Crystal, Space group, Method, Result
KGeVTe3, P2_1/m, r²SCAN+rVV10 shifted to the HSE06 gap, calculated E_onset − Eg 0.27 eV; direct-transition absorption coefficient α(589 nm) 22 per μm; photovoltaic efficiency limit of a 0.5 μm film from direct optical transitions 7.4 %
ZrSnGe2O8, Imm2, r2SCAN, atomic volume 11 A^3/atom